Simulation summary

* Ag2InBS4 [I-4], (110) surface, ending in S over AgIn, from the bulk band edges: r2SCAN meta-GGA conduction band minimum below the vacuum level 4.32 eV